Task: estimate the rev-vdW-DF2 result for FeTaS4 [P-6m2] (remark: another spin order may be lower).
Answer: net magnetic moment 1.40 μB per formula unit

Task: estimate the r2SCAN meta-GGA result for Ba₃YN₃ [C2/m, monoclinic].
Answer: magnetic moment per formula unit 0.00 μB

Q: What does r2SCAN+rVV10 give for Cd₂P₆O₁₇ [P2₁/c, monoclinic]?
A: The net magnetic moment is 0.00 μB per formula unit.

Q: What does DFT (PBE) give for Ba₂SbVO₆ [P4/mmm, tetragonal] (remark: another spin order may be lower)?
A: The magnetic moment is 1.39 μB per formula unit.

Task: estimate the r2SCAN+rVV10 result for CaSn₂Se₅ [Cmcm, orthorhombic].
Answer: net moment per formula unit 0.00 μB

Q: What does r2SCAN meta-GGA give for Ti₁₃S₁₄ [Pm, monoclinic] (remark: the magnetic order is undecided)?
A: The magnetic moment per formula unit is 0.00 μB.

Q: What does r2SCAN+U give for Fe₂O(SO₄)₂·8H₂O [P1̄, triclinic]?
A: The total spin moment is 0.00 μB per formula unit.

Q: What does TM give for ReFe4 [I4/mmm]?
A: The total spin moment per formula unit is 9.09 μB.